DFT results

Compound & Symmetry & System & Method & Remark & Result \\
\hline
La₂Co₂Rh₃B₄ & Fmmm & - & r²SCAN & - & quadrupole coupling size (Co) 22.0 MHz; highest NQR line (Co) 4.64 MHz; field gradient Vzz (B) 0.52 ×10²¹ V/m²; field gradient's asymmetry (B) 0.18; quadrupole coupling size (B) 0.507 MHz; highest NQR line (B) 0.255 MHz \\
SrPt₄Ga₂ & P4₂/mnm & (001)-oriented surface, 10.0 Å thick film & optB88-vdW & doubtful: it includes the strain energy of another functional's geometry & surface energy 1.57 J/m² \\